Compound; Symmetry; Method; Unit-cell volume (Z = 2) [Å³]
Ni₆SnPb; #65; DFT-HSE06; 206.0